First-principles data

Compound & Symmetry & Case & Theory & Remark & Result \\
\hline
IBr & Cmcm, No. 63 & - & PET-OMat-S+D3(BJ) (machine-learned potential) & doubtful: it relaxed to a cell whose proportions differ from the given one's by over 8% & lowest optical phonon at the zone centre (negative if imaginary) 36.16 cm⁻¹ \\
ZrZnBi2 & C2/m & - & r²SCAN+rVV10 & - & net moment 0.00 μB per atom \\
LiMgGa₂ & I4/mmm, No. 139 & - & r²SCAN+rVV10 & - & volume 16.7 Å³ per atom \\
CaPuV₂O₈ & I4̄m2, No. 119 & - & DFT-r2SCAN & - & electron density of states mass 6.6 m_e; effective density of conduction states at 300 K 4.3e+20 per cm³; distance to the next conduction band of its spin 0.03 eV; distance to the conduction bottom of the other spin 0.92 eV; hole mass 12 m_e; hole density of states mass 11 m_e \\
AgOs₂O₂Br₆ & Cm, No. 8 & 189Os Mössbauer spectrum & r²SCAN+rVV10 & - & mean isomer shift against a source of ¹⁸⁹Ir 0.45 mm/s \\
BiAlS₃ & P2₁/c, No. 14 & - & r²SCAN shifted to the HSE06 gap + spin-orbit coupling & - & theoretical onset above band gap 0.14 eV; onset of direct absorption at 10 per μm 2.66 eV; direct absorption at 589 nm 0.00 per μm; efficiency of an ideal solar cell 0.5 μm thick by direct absorption 11.5 % \\
Sr₂PtSn₆ & Amm2, No. 38 & 119Sn Mössbauer spectrum & DFT-r2SCAN & - & mean isomer shift against CaSnO3 or SnO2 2.14 mm/s \\
La2(HPO3)3·2H2O & P-1 & - & DFT-r2SCAN & - & elastic constant (C44) 28.5 GPa; elastic constant (C55) 23.4 GPa; elastic constant (C66) 18.7 GPa; elastic constant (C14) -4.3 GPa; elastic constant (C15) -11.9 GPa; elastic constant (C16) -2.0 GPa \\